Simulation summary

According to PET-OMat-S (machine-learned potential), Rh5Cu [P4/mmm] has a cell volume V (Z = 1) of 82.42 Å³ and a volume per atom of 13.74 Å³.
At the r²SCAN+rVV10 level, BaAgBi [P-6m2] shows a cell volume V of 99.45 Å³ and a number of atoms in the cell of 3.
According to WC, LaTaO4 [Cmmm] has a cell volume V (12 atoms) of 175.8 Å³.
At the r2SCAN meta-GGA level, Na2CdSe2O6 [R-3m] shows a cell volume V (hexagonal axes) of 482.9 Å³ and a number of formula units Z of 3.